[HSE] Pt4 Ta1 V3 (space group Fmm2, #42): unit cell volume (32 atoms) = 463.8 Å³
[r²SCAN] N1 Ni9 (space group P321, #150): unit cell volume (40 atoms) = 408.0 Å³
[r2SCAN+rVV10] Cl1 Hg1 (space group Pna21, #33): unit cell volume (16 atoms) = 416.5 Å³
[r2SCAN+D3(BJ)-ATM] 6R-TaSe2: unit cell volume (hexagonal axes, Z = 6) = 398.4 Å³